Computed values

Within r2SCAN+rVV10, YBiO3 (R3c) is found to have a cell volume (hexagonal axes) of 465.0 Å³, a number of atoms in the cell of 30 and a volume per atom of 15.50 Å³.

Within r2SCAN+D3(BJ), C10H8N2O2S (P-1) is found to have a cell volume of 460.0 Å³ and a number of atoms in the cell of 46.

CdTl4Sb4Te (R3m) was studied in HSE12s, where its cell volume (hexagonal axes, Z = 3) equals 1101 Å³.

SrAl4O7 (strontium dialuminate) (C2/c) was studied in r2SCAN+rVV10, where its cell volume (Z = 4) equals 623.5 Å³ and its volume per atom equals 12.99 Å³.

Within r²SCAN, Th2C2S (C2/c) is found to have a cell volume (20 atoms) of 382.2 Å³.

W2IrRh (Cmmm) was studied in PET-OMAD-S (machine-learned potential), where its cell volume equals 116.8 Å³ and its number of formula units Z equals 2.

BeB2N2 (R-3m) was studied in r²SCAN, where its cell volume (hexagonal axes) equals 105.6 Å³ and its number of formula units Z equals 3.

Within HSE06, Rb2TlInH4 (Pmmn) is found to have a cell volume (Z = 2) of 390.4 Å³.

Within r2SCAN+SOC, Hf3ZrRu4Sb4 (P-43m) is found to have a cell volume (12 atoms) of 248.9 Å³.

Within PET-OMAD-S (machine-learned potential), MgHgS2 (Cm) is found to have a cell volume (8 atoms) of 172.7 Å³.

Hg3Sn3Se4Te2 (C2/m) was studied in PBEsol, where its cell volume (24 atoms) equals 624.8 Å³ and its volume per atom equals 26.03 Å³.

Within revPBE, monoclinic chromic chloride (remark: it relaxed far from the starting structure) is found to have a cell volume of 521.6 Å³ and a number of formula units Z of 4.

Pb3Sn3Se5Te (C2/m) was studied in r²SCAN, where its cell volume (Z = 2) equals 703.8 Å³.

Within r2SCAN+rVV10, YNbN2 (P6_3/mmc) is found to have a cell volume of 96.80 Å³ and a number of atoms in the cell of 8.

CoNiSn2 (Pnnm) was studied in PBEsol, where its cell volume (Z = 2) equals 132.8 Å³.

Al5PAs3Sb (R3m) was studied in r²SCAN, where its cell volume (hexagonal axes) equals 708.7 Å³ and its number of formula units Z equals 3.

Co2NiSi3P6 (C2) was studied in MACE-MPA-0 (machine-learned potential), where its cell volume equals 395.2 Å³ and its number of formula units Z equals 2.

Within r²SCAN, rutile-type ruthenium oxide is found to have a cell volume (Z = 2) of 62.35 Å³.

anatase-type zirconium oxide was studied in r²SCAN, where its cell volume (12 atoms) equals 172.6 Å³.

Within r2SCAN+SOC, MgZrCuAg (F-43m) is found to have a cell volume (Z = 4) of 280.5 Å³ and a volume per atom of 17.53 Å³.

KTlPbI4 (Cm) was studied in HSE06, where its cell volume (14 atoms) equals 631.2 Å³.

Within SevenNet-l3i5 (machine-learned potential), TaWMoAl (F-43m) is found to have a cell volume of 255.5 Å³ and a number of atoms in the cell of 16.

SnGe (I-4m2) was studied in GFN1-xTB (tight binding), where its cell volume equals 79.99 Å³ and its number of formula units Z equals 2.

Within PBE+U, CaScMnO4 (P212121) is found to have a cell volume (28 atoms) of 381.1 Å³.

Ti2V4O9 (P-3c1) was studied in r²SCAN, where its cell volume (30 atoms) equals 304.2 Å³ and its volume per atom equals 10.14 Å³.

Within HSE06, double perovskite Ca2FeMoO6 is found to have a cell volume of 228.6 Å³ and a number of formula units Z of 2.

Within r²SCAN, BaVO3 (P6_3/mmc) is found to have a cell volume (30 atoms) of 381.0 Å³.

MgSbSe3 (R-3) was studied in PBE+D3(BJ), where its cell volume (hexagonal axes, Z = 6) equals 773.8 Å³ and its volume per atom equals 25.79 Å³.

β-NaS (P63/mmc) was studied in SevenNet-l3i5 (machine-learned potential), where its cell volume (8 atoms) equals 181.6 Å³.

Within rev-vdW-DF2, magnetite (ferrosoferric oxide) (Fd-3m) is found to have a cell volume (56 atoms) of 577.9 Å³.

Within PBEsol, K2Co(CO3)2 (C2/m) is found to have a cell volume of 260.5 Å³ and a number of formula units Z of 2.

InGaS3 (Cmc2_1) was studied in HSE06, where its cell volume equals 488.2 Å³, its number of atoms in the cell equals 20 and its volume per atom equals 24.41 Å³.